Simulation summary

Q: What does GLLB-SC give for Cs$_5$Hg$_6$Sn$_5$F$_{29}$ (space group P2/m, no. 10)?
A: The computed difference between the direct and fundamental band gaps (GLLB-SC) is 0.08 eV.

Task: estimate the GLLB-SC result for Hg$_3$Ga$_2$Br$_8$ (space group P$\bar{1}$, no. 2).
Answer: computed difference between the direct and fundamental band gaps (GLLB-SC) 0.10 eV